r2SCAN+rVV10 predicts that the Si3N4(11-20) [P6_3/m]/AgScO2(0001) [R-3m] interface has a work of separation (WoS) of 1.60 J m-2, a shortest film–substrate distance of 2.06 Å and an interfacial dipole of 3.56 eV.